1. ordered Ba0.75Sr0.25B6 (space group P4/mmm): r2SCAN interband ε2 (3 eV) 5.6, interband ε2 (5 eV) 7.5
2. Ga2Au4ScCa (space group R-3m): r2SCAN interband ε2 (3 eV) 7.9, interband ε2 (5 eV) 7.1
3. Ag2Rb2CsCl7 (space group I4/mmm): r2SCAN+rVV10 interband ε2 (0.5 eV) 7.1, interband ε2 (0.75 eV) 12, interband ε2 (1 eV) 6.4, interband ε2 (1.25 eV) 3.3, interband ε2 (1.5 eV) 1.2, interband ε2 (2 eV) 0.72
4. Ti2WGe2 (space group P4/mbm): r2SCAN interband ε2 (0.5 eV) 70, interband ε2 (0.75 eV) 46, interband ε2 (1 eV) 42, interband ε2 (1.25 eV) 34, interband ε2 (1.5 eV) 24, interband ε2 (2 eV) 17
5. LiMnTeO6 (space group P312): r2SCAN interband ε2 (0.5 eV) 9.4, interband ε2 (0.75 eV) 6.4, interband ε2 (1 eV) 3.1, interband ε2 (1.25 eV) 2.2, interband ε2 (1.5 eV) 0.94, interband ε2 (2 eV) 0.44
6. Ir4SrSi2 (space group P42/mnm): r2SCAN interband ε2 (3 eV) 19, interband ε2 (5 eV) 6.4
7. Mg2TiIn4 (space group I4/mmm): r2SCAN interband ε2 (0.5 eV) 15, interband ε2 (0.75 eV) 22, interband ε2 (1 eV) 26, interband ε2 (1.25 eV) 34, interband ε2 (1.5 eV) 33, interband ε2 (2 eV) 32
8. L10 NiCu (space group P4/mmm): r2SCAN interband ε2 (0.5 eV) 41, interband ε2 (0.75 eV) 38, interband ε2 (1 eV) 31, interband ε2 (1.25 eV) 24, interband ε2 (1.5 eV) 19, interband ε2 (2 eV) 17
9. Sn4SbSeS2 (space group P2/m): r2SCAN+rVV10 interband ε2 (0.5 eV) 28, interband ε2 (0.75 eV) 12, interband ε2 (1 eV) 12, interband ε2 (1.25 eV) 16, interband ε2 (1.5 eV) 31, interband ε2 (2 eV) 41
10. PdRhV2 (space group P4/mmm): r2SCAN interband ε2 (3 eV) 20, interband ε2 (5 eV) 9.0
11. Nb6SnSb (space group Amm2): r2SCAN interband ε2 (3 eV) 20, interband ε2 (5 eV) 13
12. TaNb4Rh5 (space group P4/mmm): r2SCAN interband ε2 (0.5 eV) 44, interband ε2 (0.75 eV) 29, interband ε2 (1 eV) 21, interband ε2 (1.25 eV) 18, interband ε2 (1.5 eV) 20, interband ε2 (2 eV) 36
13. CoCa2 (space group I4/mmm): r2SCAN interband ε2 (0.5 eV) 4.0, interband ε2 (0.75 eV) 28, interband ε2 (1 eV) 41, interband ε2 (1.25 eV) 30, interband ε2 (1.5 eV) 19, interband ε2 (2 eV) 13
14. Sn3Cu8Ca (space group P3m1): r2SCAN interband ε2 (3 eV) 11, interband ε2 (5 eV) 7.0
15. Rh4InTe8 (space group F-43m): r2SCAN+rVV10 interband ε2 (3 eV) 10, interband ε2 (5 eV) 6.6
16. AuIr5Y6 (space group Immm): r2SCAN interband ε2 (0.5 eV) 83, interband ε2 (0.75 eV) 57, interband ε2 (1 eV) 38, interband ε2 (1.25 eV) 24, interband ε2 (1.5 eV) 16, interband ε2 (2 eV) 9.1